{"compound": "Fe₂Co₃Ni₃", "space_group": "P4mm", "system": "-2.25% uniaxial deformation along [110], cell otherwise fixed", "method": "DFT-PBEsol", "remark": "doubtful", "strain energy [meV per atom]": 7.343}
{"compound": "MnFeNi₆", "space_group": "P4/mmm", "system": "-3.6% equibiaxial strain in (001)", "method": "MEAM (force field)", "strain energy [meV per atom]": 25.50, "mean in-plane stress (negative in compression) [GPa]": -10.74}
{"compound": "MgZnO₂", "space_group": "R3m", "system": "+1.5% equibiaxial strain in (0001)", "method": "PBE+D3", "strain energy [meV per atom]": 3.847, "mean in-plane stress (negative in compression) [GPa]": 3.534}
{"compound": "RbO₃Br", "space_group": "R3m", "system": "+1% equibiaxial strain in (0001)", "method": "DFT-PBEsol", "strain energy [meV per atom]": 0.299, "mean in-plane stress (negative in compression) [GPa]": 0.441}
{"compound": "AlB2-type titanium diboride", "system": "ε_[11̄00] = +1.2%, uniaxial", "method": "PET-MAD-S 1.6 (machine-learned potential)", "strain energy [meV per atom]": 1.878, "σ (uniaxial, tension positive) [GPa]": 5.924}
{"compound": "B2 ruthenium aluminide", "system": "-3% biaxial (001) strain at constant perpendicular cell length", "method": "PET-OMAD-S (machine-learned potential)", "strain energy [meV per atom]": 36.43, "mean in-plane stress (negative in compression) [GPa]": -15.98}
{"compound": "zinc-blende AlP", "space_group": "F-43m", "system": "+1% uniaxial strain along [111]", "method": "PET-OMAD-S (machine-learned potential)", "strain energy [meV per atom]": 0.883, "σ (uniaxial, tension positive) [GPa]": 1.378}
{"compound": "perovskite potassium magnesium fluoride", "space_group": "Pm3̄m", "system": "+2.4% equibiaxial strain in (001)", "method": "DFT-PBEsol", "strain energy [meV per atom]": 6.065, "mean in-plane stress (negative in compression) [GPa]": 3.348}
{"compound": "3C-germanium carbide", "system": "+1% equibiaxial strain in (001)", "method": "DFT-PBE", "strain energy [meV per atom]": 2.530, "mean in-plane stress (negative in compression) [GPa]": 3.344}
{"compound": "α-SnSe", "space_group": "Pnma", "system": "-2.4% biaxial strain in the (100) plane", "method": "DFT (LDA)", "strain energy [meV per atom]": 9.130, "mean in-plane stress (negative in compression) [GPa]": -2.196}
{"compound": "TiN (titanium nitride)", "system": "+2% uniaxial deformation along [111], cell otherwise fixed", "method": "GFN1-xTB (tight binding)", "strain energy [meV per atom]": 4.792, "σ (uniaxial, tension positive) [GPa]": 7.042}
{"compound": "rock-salt lithium chloride", "space_group": "Fm3̄m", "system": "-1.5% equibiaxial strain in (110)", "method": "PET-MAD-S 1.6 (machine-learned potential)", "strain energy [meV per atom]": 1.808, "mean in-plane stress (negative in compression) [GPa]": -1.175}
{"compound": "quartz (silica)", "space_group": "P3₁21", "system": "ε_[0001] = +3.6%, uniaxial", "method": "non-SCC DFTB (tight binding)", "strain energy [meV per atom]": 3.258, "σ (uniaxial, tension positive) [GPa]": 2.371}
{"compound": "HfSiC₂", "space_group": "R3m", "system": "ε_[0001] = +2%, uniaxial", "method": "optB88-vdW", "strain energy [meV per atom]": 5.186, "σ (uniaxial, tension positive) [GPa]": 6.357}
{"compound": "alpha-titanium", "system": "+0.8% equibiaxial strain in (0001)", "method": "MEAM (force field)", "strain energy [meV per atom]": 1.301, "mean in-plane stress (negative in compression) [GPa]": 1.457}
{"compound": "BaMnO₃ (barium manganite)", "space_group": "P6₃mc", "system": "+0.75% equibiaxial strain in (0001)", "method": "MACE-MPA-0 (machine-learned potential)", "strain energy [meV per atom]": 0.924, "mean in-plane stress (negative in compression) [GPa]": 1.326}